orthorhombic IrGe2 [No. 58] by r²SCAN => minimum optical phonon frequency ω_min at the Γ point (imaginary modes negative) 65.39 cm^-1
amorphous Ta–Te–O (27.1 at.% Ta, 1.7 at.% Te and 71.2 at.% O) by r²SCAN (remark: a learned potential made the glass) => εs 19.629
BaCa2P2 [P-3m1], +1.5% uniaxial strain along [11-20] by GGA-PBEsol => minimum optical phonon frequency ω_min at the Γ point (imaginary modes negative) 80.37 cm^-1, mean clamped-ion dielectric constant 7.059, long-wavelength index of refraction (isotropic average) 2.657
cubic Ca2AgGa [No. 225] by rev-vdW-DF2 => minimum optical phonon frequency ω_min at the Γ point (imaginary modes negative) 71.54 cm^-1
MgSc2S4 [Fd-3m] by HSE => optical dielectric constant 5.36, index of refraction (n) 2.31, optical anisotropy Δn 0.000, below-gap reflectance 0.157, electronic polarizability αe 21.4 Å³ per formula unit
tetragonal CuAuF4 [No. 140] by r²SCAN => optical dielectric constant (real part, 633 nm) 1.5, imaginary part of the relative permittivity at 633 nm 2.4
trigonal BaCa2MgSi2O8 [No. 147] by r²SCAN => phononic thermal conductivity κph parallel to the crystallographic a axis at 300 K from the BTE at the r2SCAN level 3.20 W/m·K, phonon thermal conductivity along b at 300 K from r²SCAN Boltzmann transport calculations 3.20 W/m·K, lattice thermal conductivity along [001] at 300 K obtained by solving the BTE with r2SCAN force constants 3.80 W/m·K, mean free path above which phonons carry half of the heat at 300 K (Boltzmann transport, r²SCAN) 12.9 nm, lattice contribution to the thermal conductivity at 300 K (directional average, single isotope per element, r2SCAN + BTE) 3.43 W/m·K, four-phonon scattering rate of heat-carrying phonons normalized to their total rate at 300 K (Boltzmann equation, r2SCAN functional) 12.6 %
orthorhombic ZrTa3Zn2 [No. 42] by HISS => atomic volume 17.3 A^3/atom
tetragonal CrFe2Rh(1 0 0) surface [No. 139], 3.6 Å thick film by GGA-PBEsol => mean nearest-neighbour distance 2.316 Å, geometric slab thickness excluding atomic radii 1.744 Å, shortest nearest-neighbor distance 2.257 Å
tetragonal Pd14PtZn [No. 123] by r²SCAN => Pt atomic magnetic moment μ(Pt) 0.45 μ_B
monoclinic RbAgRuBr6 [No. 5] by r2SCAN+rVV10 => Ru–Br nearest-neighbor distance 2.47 Å, Ag–Br nearest-neighbor distance 2.76 Å, Rb–Br nearest-neighbor distance 3.33 Å
Ti2Se3 [R-3m], +2% uniaxial strain along [11-20], other dimensions held by BEEF-vdW => DOS near EF (about ±0.2 eV) 0.953 states/eV per atom, total energy per atom referenced to zero strain 1.740 meV/atom, uniaxial stress (tension positive) 1.736 GPa
rhombohedral ordered ScSe0.5S0.5 [No. 160] by r²SCAN => bulk modulus B 97 GPa
trigonal Sr3Ti2VO8 [No. 164] by r2SCAN + SOC => orbital moment μL of V for spins parallel to the a axis -0.025 μ_B
orthorhombic K2Co2(SO4)3 by r2SCAN+U => spacing between the uppermost valence band and the next one of like spin 0.00 eV
interface between crystalline Zr3MoC4 and a-HfO2, interfacial oxygen 4.5 nm⁻² by r²SCAN (remark: a learned potential made the glass) => Φm of the separated electrode 4.857 eV